Simulation summary

Pd3Pt2Zn2 (No. 12) by r2SCAN -> Pd 4d projected DOS at the Fermi level (states/eV per Pd atom) 0.66, Pt 5d projected DOS at the Fermi level (states/eV per Pt atom) 0.58, Zn 3d projected DOS at the Fermi level (states/eV per Zn atom) 0.008
PrScSi (I4/mmm) by r2SCAN -> Pr 5d projected DOS at the Fermi level (states/eV per Pr atom) 0.51, Sc 3d projected DOS at the Fermi level (states/eV per Sc atom) 0.78, Si 3p projected DOS at the Fermi level (states/eV per Si atom) 0.10
HfTi2TaN4 (No. 10) by r2SCAN -> Hf 5d projected DOS at the Fermi level (states/eV per Hf atom) 0.30, Ti 3d projected DOS at the Fermi level (states/eV per Ti atom) 0.90, Ta 5d projected DOS at the Fermi level (states/eV per Ta atom) 0.60, N 2p projected DOS at the Fermi level (states/eV per N atom) 0.11
Ba2Zn5Sn (No. 63) by r2SCAN -> Ba 5d projected DOS at the Fermi level (states/eV per Ba atom) 0.93, Zn 3d projected DOS at the Fermi level (states/eV per Zn atom) 0.006, Sn 5s projected DOS at the Fermi level (states/eV per Sn atom) 0.023, Sn 5p projected DOS at the Fermi level (states/eV per Sn atom) 0.62
Ni5RhGe2 (Pbam) by r2SCAN -> Ni 3d projected DOS at the Fermi level (states/eV per Ni atom) 0.72, Rh 4d projected DOS at the Fermi level (states/eV per Rh atom) 0.50, Ge 4s projected DOS at the Fermi level (states/eV per Ge atom) 0.003, Ge 4p projected DOS at the Fermi level (states/eV per Ge atom) 0.064
Au2GeTe3 (Cmc21) by r²SCAN+rVV10 -> Au 5d projected DOS at the Fermi level (states/eV per Au atom) 0.018, Ge 4s projected DOS at the Fermi level (states/eV per Ge atom) 0.032, Ge 4p projected DOS at the Fermi level (states/eV per Ge atom) 0.016, Te 5s projected DOS at the Fermi level (states/eV per Te atom) 0.002, Te 5p projected DOS at the Fermi level (states/eV per Te atom) 0.053
Hf6Fe2N (P21/c) by r2SCAN -> Hf 5d projected DOS at the Fermi level (states/eV per Hf atom) 0.60, Fe 3d projected DOS at the Fermi level (states/eV per Fe atom) 0.64, N 2p projected DOS at the Fermi level (states/eV per N atom) 0.055
Hf4ZrC4 (I4/m) by r2SCAN -> Hf 5d projected DOS at the Fermi level (states/eV per Hf atom) 0.28, Zr 4d projected DOS at the Fermi level (states/eV per Zr atom) 0.39, C 2p projected DOS at the Fermi level (states/eV per C atom) 0.088
Li2AgIn8 (No. 123) by r2SCAN -> Ag 4d projected DOS at the Fermi level (states/eV per Ag atom) 0.071, In 5s projected DOS at the Fermi level (states/eV per In atom) 0.13, In 5p projected DOS at the Fermi level (states/eV per In atom) 0.36
Ag3Sc3SnSe8 (No. 166) by r2SCAN -> Ag 4d projected DOS at the Fermi level (states/eV per Ag atom) 0.020, Sc 3d projected DOS at the Fermi level (states/eV per Sc atom) 0.012, Sn 5s projected DOS at the Fermi level (states/eV per Sn atom) 0.023, Sn 5p projected DOS at the Fermi level (states/eV per Sn atom) 0.001, Se 4p projected DOS at the Fermi level (states/eV per Se atom) 0.038
La8AsSe4S3 (No. 166) by r²SCAN+rVV10 -> La 5d projected DOS at the Fermi level (states/eV per La atom) 0.72, La 4f projected DOS at the Fermi level (states/eV per La atom) 0.16, As 4s projected DOS at the Fermi level (states/eV per As atom) 0.002, As 4p projected DOS at the Fermi level (states/eV per As atom) 0.078, Se 4p projected DOS at the Fermi level (states/eV per Se atom) 0.067, S 3p projected DOS at the Fermi level (states/eV per S atom) 0.043
SmCuGa3 (I4mm) by r2SCAN -> Sm 5d projected DOS at the Fermi level (states/eV per Sm atom) 0.47, Cu 3d projected DOS at the Fermi level (states/eV per Cu atom) 0.068, Ga 4s projected DOS at the Fermi level (states/eV per Ga atom) 0.027, Ga 4p projected DOS at the Fermi level (states/eV per Ga atom) 0.18
La2Pt3AuAl4 (No. 115) by r2SCAN -> La 5d projected DOS at the Fermi level (states/eV per La atom) 1.03, La 4f projected DOS at the Fermi level (states/eV per La atom) 0.10, Pt 5d projected DOS at the Fermi level (states/eV per Pt atom) 0.28, Au 5d projected DOS at the Fermi level (states/eV per Au atom) 0.12, Al 3p projected DOS at the Fermi level (states/eV per Al atom) 0.64
Hf6PdIn2 (No. 189) by r2SCAN -> Hf 5d projected DOS at the Fermi level (states/eV per Hf atom) 0.89, Pd 4d projected DOS at the Fermi level (states/eV per Pd atom) 0.13, In 5s projected DOS at the Fermi level (states/eV per In atom) 0.016, In 5p projected DOS at the Fermi level (states/eV per In atom) 0.19
BaSi6 (No. 63) by r2SCAN -> Ba 5d projected DOS at the Fermi level (states/eV per Ba atom) 0.48, Si 3p projected DOS at the Fermi level (states/eV per Si atom) 0.21
LaPdSb2 (P4/nmm) by r²SCAN+rVV10 -> La 5d projected DOS at the Fermi level (states/eV per La atom) 0.68, La 4f projected DOS at the Fermi level (states/eV per La atom) 0.13, Pd 4d projected DOS at the Fermi level (states/eV per Pd atom) 0.58, Sb 5s projected DOS at the Fermi level (states/eV per Sb atom) 0.027, Sb 5p projected DOS at the Fermi level (states/eV per Sb atom) 0.59